According to Boltzmann equation in r²SCAN+U, tetragonal Al2 O6 W1 [P4_2/mnm] (temperature: 300) has a κ_l,avg at room temperature from r²SCAN+U of 15.3 W m⁻¹ K⁻¹, a lattice thermal conductivity along the least conductive direction at room temperature (BTE, r2SCAN+U) of 14.43 W m⁻¹ K⁻¹, a κ_lat anisotropy ratio (max/min) at room temperature from BTE calculations using r2SCAN with a Hubbard U correction of 1.09, a r2SCAN+U BTE mode-averaged phonon linewidth normalized by frequency at room temperature of 1.30 % and a proportion of κ_lat due to intermode phonon tunnelling at room temperature (Boltzmann transport, r²SCAN+U) of 4.00 %.